orthorhombic LaInAl3 (space group #74) by DFT-r2SCAN → states at the Fermi level per eV per atom of its element (La 5d) 0.39, states at the Fermi level per eV per atom of its element (La 4f) 0.12, states at the Fermi level per eV per atom of its element (In 5s) 0.057, states at the Fermi level per eV per atom of its element (In 5p) 0.28, states at the Fermi level per eV per atom of its element (Al 3p) 0.20
BaZnBiAs (space group I4/mmm) by r2SCAN+rVV10 → absorption of a small sphere in water (400 to 700 nm) 15 μm²/μm³, absorption of a small sphere in water (700 to 1350 nm) 8.5 μm²/μm³
rhombohedral Li2Ni3SbO8 (space group #148) by r2SCAN+U shifted to the HSE06 gap → calculated onset above band gap 0.29 eV, onset of direct absorption at 10 per μm 2.68 eV, direct absorption at 589 nm 0.00 per μm, efficiency of an ideal solar cell 0.5 μm thick by direct absorption 9.3 %
Mn2NiZn (space group P4mm) by DFT-r2SCAN → quadrupole coupling size (Zn) 5.16 MHz, highest NQR line (Zn) 1.55 MHz